Computed values

compound, symmetry, case, method, remark, result
PdTi2Se6, "C2/m, monoclinic", -, r2SCAN+rVV10, -, titanium electric field gradient (Vzz) 1.85 ×10²¹ V/m²; EFG asymmetry parameter η at the Ti site 0.87; absolute value of the nuclear quadrupole coupling constant of titanium 11.1 MHz; highest Ti NQR frequency 2.18 MHz
beta-gallium(III) oxide, -, F on the O site, HSE06 hybrid DFT, shallow levels aren't counted, charge state stable across the entire band gap 1 e